DFT results

Compound	Space group	Case	Functional	PBEsol-BTE ⟨κ$_{lat}$⟩ at room temperature [W/(m K)]	Smallest eigenvalue of κ$_{lat}$ (PBEsol, phonon BTE, T = 300 K) [W/(m K)]	max/min anisotropy ratio of κ$_{lat}$ at room temperature from Boltzmann transport calculations using the PBEsol functional	Mean relative phonon linewidth at room temperature (BTE, PBEsol) [%]	Relative contribution of phonon coherences to the lattice thermal conductivity at room temperature (BTE, PBEsol) [%]
hexagonal NaAlPH	P6$_3$mc, #186	temperature: 300	Boltzmann equation in PBEsol	4.24	2.40	2.15	1.96	3.10
tetragonal MgAl$_2$GeN$_4$	I-42m, #121	temperature: 300	Boltzmann equation in PBEsol	83.49	81.35	1.04	0.27	0.32